DFT results

formula	symmetry	method	remark	result
TaRu16Si15	Pmmm, no. 47	r2SCAN meta-GGA	-	total magnetic moment 0.00 μB per formula unit
Ba6PtAu	P-31c, no. 163	r2SCAN meta-GGA	-	net moment 0.50 μB per formula unit
ThCr2Si2-type TbIr2Si2	-	r2SCAN meta-GGA	4f moments left out	total spin moment per formula unit 0.00 μB
Be3B11C2	Cm	r2SCAN meta-GGA	-	net magnetic moment 0.00 μB/formula unit
Nb3Re3Si2B	Fmmm, no. 69	r2SCAN meta-GGA	-	net moment 0.00 μB per formula unit
VWSb2	P-3m1, no. 164	DFT (PBE)	another spin order may be lower	magnetic moment 0.88 μB per formula unit
V6AlSn	Pm-3, no. 200	HISS	other calculations of this phase find no net moment	magnetic moment per formula unit 2.85 μB
NpPt2Si2	I4/mmm, no. 139	r2SCAN meta-GGA	-	net moment 0.00 μB per formula unit
V3PtB4	Pmmm	r2SCAN meta-GGA	-	total magnetic moment per formula unit 1.34 μB
PtHgCd2	I4/mmm, no. 139	r2SCAN meta-GGA	-	net moment per formula unit 0.00 μB
MnFeP2	Pmc21	r2SCAN meta-GGA	-	magnetic moment per formula unit 0.00 μB
KCrSb4	Pnma	DFT (PBE)	another spin order may be lower	total spin moment 2.86 μB per formula unit
CaCrMnP2	I-4m2	MS-PBEl	other calculations of this phase find no net moment	net magnetic moment per formula unit 3.54 μB
MoRe2As7	Fmm2, no. 42	r²SCAN+rVV10	-	total magnetic moment per formula unit 0.00 μB
Ti2Fe3IrSi2	I-42d, no. 122	r2SCAN meta-GGA	-	magnetic moment per formula unit 0.00 μB
PdHfTe2	Pmna, no. 53	r²SCAN+rVV10	-	magnetic moment 0.00 μB/formula unit